DFT results

C$_{16}$H$_{23}$NO$_8$ (P1) by r2SCAN+rVV10 => stiffness coefficient c$_{11}$ 18.6 GPa, stiffness coefficient c$_{12}$ 9.1 GPa, stiffness coefficient c$_{13}$ 8.3 GPa, stiffness coefficient c$_{22}$ 24.1 GPa, stiffness coefficient c$_{23}$ 6.9 GPa, stiffness coefficient c$_{33}$ 22.9 GPa